We ran r2SCAN on NaLiF2 (space group P-3m1, No. 164) and found that its cell volume V is 40.08 Å³ and its number of atoms in the cell is 4.
When Ce2HfO6 (space group Immm) is calculated with PET-OMat-S (machine-learned potential), the cell volume (Z = 2) is 227.6 Å³.
When HfMo2Si3C6 (space group P3m1, No. 156) is calculated with r2SCAN, the volume of the conventional unit cell (Z = 1) is 144.9 Å³ and the volume per atom is 12.08 Å³.
We ran LDA on TaZr2NbN4 (space group P-6m2, No. 187) and found that its conventional cell volume is 86.72 Å³ and its number of formula units Z is 1.
We ran r2SCAN on Mg2Zn3STe4 (space group R3m, No. 160) and found that its unit cell volume (hexagonal axes) is 859.7 Å³, its number of formula units Z is 3 and its volume per atom is 28.66 Å³.
When sodium bismuth disulfide (space group C2/c, No. 15) is calculated with HSE06+D3, the unit-cell volume is 358.6 Å³ and the number of formula units Z is 4.
We ran PBEsol+D3 on CaMgTeSO8 (space group P3m1, No. 156) and found that its volume of the unit cell (Z = 1) is 165.1 Å³ and its volume per atom is 13.76 Å³.
We ran r2SCAN on K3RhHfSb3F24 (space group Pmm2) and found that its cell volume V is 504.3 Å³ and its number of formula units Z is 1.
We ran r2SCAN on Pd4Se (space group P-421c, No. 114) and found that its conventional cell volume is 158.2 Å³ and its number of formula units Z is 2.
We ran HSE06 on Ba2CdH6 (space group Fm-3m, No. 225) and found that its cell volume V (36 atoms) is 544.7 Å³.
We ran r2SCAN on Hf5Ge2Si2 (space group Pnma) and found that its unit cell volume (Z = 4) is 653.4 Å³.
When Mg2ZnCdO4 (space group P-1) is calculated with SevenNet-0 (machine-learned potential), the unit-cell volume is 173.2 Å³, the number of atoms in the cell is 16 and the volume per atom is 10.83 Å³.
When CuGaSeTe (space group I212121) is calculated with SCAN+rVV10, the volume of the conventional unit cell is 385.3 Å³, the number of atoms in the cell is 16 and the volume per atom is 24.08 Å³.
When cobalt(II,III) sulfide (space group Fd-3m, No. 227) is calculated with LDA, the unit cell volume is 751.3 Å³, the number of atoms in the cell is 56 and the volume per atom is 13.42 Å³.
We ran PBEsol on silver aluminum oxide (space group P63/mmc, No. 194) and found that its volume of the conventional unit cell is 87.91 Å³ and its number of formula units Z is 2.
When Ge3Si3N8 (space group P-6, No. 174) is calculated with PET-OMAD-S (machine-learned potential), the unit-cell volume is 159.3 Å³ and the number of atoms in the cell is 14.
We ran r2SCAN on Sm2Ni2In (space group Cmmm, No. 65) and found that its unit-cell volume (10 atoms) is 212.2 Å³.
When arsenic(II) sulfide (space group P63mc, No. 186) is calculated with r2SCAN+D3(BJ), the cell volume V is 97.33 Å³, the number of formula units Z is 2 and the volume per atom is 24.33 Å³.
We ran PET-OMat-S (machine-learned potential) on RuNiPt2 (space group P4/mmm, No. 123) and found that its volume of the conventional unit cell is 57.17 Å³ and its number of formula units Z is 1.
We ran AM05 on Cu2Zn3O5 (space group Imm2, No. 44) (remark: doubtful) and found that its cell volume V (20 atoms) is 232.1 Å³ and its volume per atom is 11.60 Å³.
When Ga4PN2Sb (space group I-42m, No. 121) is calculated with PET-OMAD-S (machine-learned potential), the unit cell volume is 270.6 Å³, the number of formula units Z is 2 and the volume per atom is 16.92 Å³.
We ran r2SCAN+rVV10 on PbSnSe2 (space group Amm2, No. 38) and found that its unit cell volume (Z = 2) is 219.9 Å³.
We ran r2SCAN on Mg4PdPtSi2 (space group P-6m2, No. 187) and found that its cell volume is 135.8 Å³ and its number of formula units Z is 1.
When Th2SbP (space group R-3m) is calculated with r2SCAN, the cell volume V (hexagonal axes) is 343.9 Å³ and the number of formula units Z is 3.
We ran r2SCAN on LiCuBe (space group P4/nmm) and found that its conventional cell volume is 146.3 Å³, its number of formula units Z is 4 and its volume per atom is 12.19 Å³.
We ran r2SCAN on Ga4AlBP4Sb2 (space group Cm, No. 8) and found that its unit cell volume is 507.8 Å³ and its number of atoms in the cell is 24.
When elemental silicon is calculated with Tersoff (force field), the unit cell volume (8 atoms) is 160.0 Å³.
When Co2PtNi9 (space group P-3m1, No. 164) is calculated with PBE, the cell volume V is 136.4 Å³ and the number of formula units Z is 1.
We ran PBEsol on SnGe4 (space group I41/a, No. 88) and found that its cell volume is 500.4 Å³, its number of formula units Z is 4 and its volume per atom is 25.02 Å³.
We ran PET-MAD-S 1.6+D3(BJ) (machine-learned potential) on phosphonium bromide (space group P4/nmm, No. 129) and found that its volume of the conventional unit cell is 156.4 Å³, its number of formula units Z is 2 and its volume per atom is 13.03 Å³.
We ran PBE on TlAlSb2 (space group P-4m2, No. 115) and found that its conventional cell volume (4 atoms) is 138.5 Å³.
When LaWO4Br (space group C2/m, No. 12) is calculated with r2SCAN, the unit-cell volume is 565.9 Å³ and the number of atoms in the cell is 28.